Computed values

| Compound | Space group | Theory | Result |
|---|---|---|---|
| SrMgSn<sub>6</sub> intermetallic | Amm2 | DFT (r2SCAN) | mean Sr Bader volume 20.9 Å3; mean Mg Bader volume 9.0 Å3; mean Sn Bader volume 33.6 Å3 |
| MgCrSnCl<sub>6</sub> (magnesium chromium tin chloride) | Cc | r2SCAN+U+rVV10 | mean Mg Bader volume 5.5 Å3; mean Cr Bader volume 11.5 Å3; mean Sn Bader volume 22.9 Å3; mean Cl Bader volume 30.1 Å3 |
| Nd<sub>2</sub>Fe<sub>17</sub>N<sub>3</sub> (neodymium iron nitride) | R-3m | DFT (r2SCAN) | mean Nd Bader volume 17.8 Å3; mean Fe Bader volume 12.7 Å3; mean N Bader volume 10.1 Å3 |
| KCaP3O9 | P-6c2 | DFT (r2SCAN) | mean K Bader volume 21.0 Å3; mean Ca Bader volume 11.9 Å3; mean P Bader volume 2.9 Å3; mean O Bader volume 17.9 Å3 |
| Sc<sub>2</sub>Mg intermetallic | I4/mmm | DFT (r2SCAN) | mean Sc Bader volume 20.4 Å3; mean Mg Bader volume 27.7 Å3 |
| Sr<sub>2</sub>Au<sub>3</sub>Zn<sub>5</sub> intermetallic | P-4m2 | DFT (r2SCAN) | mean Sr Bader volume 18.8 Å3; mean Au Bader volume 26.0 Å3; mean Zn Bader volume 18.8 Å3 |
| cadmium sulfite-II | - | DFT (r2SCAN) | mean Cd Bader volume 15.4 Å3; mean S Bader volume 14.4 Å3; mean O Bader volume 14.8 Å3 |
| La<sub>6</sub>SbAs<sub>5</sub> | C2/m | r2SCAN+rVV10 | mean La Bader volume 23.3 Å3; mean Sb Bader volume 42.0 Å3; mean As Bader volume 36.4 Å3 |
| CrPd2Pt8 | C2/m | DFT (r2SCAN) | mean Cr Bader volume 9.2 Å3; mean Pd Bader volume 14.0 Å3; mean Pt Bader volume 16.0 Å3 |
| Ca<sub>2</sub>Pt<sub>4</sub>Zn<sub>3</sub>In intermetallic | P-4m2 | DFT (r2SCAN) | mean Ca Bader volume 13.8 Å3; mean Pt Bader volume 25.9 Å3; mean Zn Bader volume 14.1 Å3; mean In Bader volume 18.6 Å3 |
| CuBe | Pm-3m | DFT (r2SCAN) | mean Cu Bader volume 16.4 Å3; mean Be Bader volume 2.7 Å3 |
| Y<sub>4</sub>Ir<sub>2</sub>InGe<sub>4</sub> (yttrium iridium indium germanide) | C2/m | DFT (r2SCAN) | mean Y Bader volume 15.8 Å3; mean Ir Bader volume 23.5 Å3; mean In Bader volume 29.1 Å3; mean Ge Bader volume 21.5 Å3 |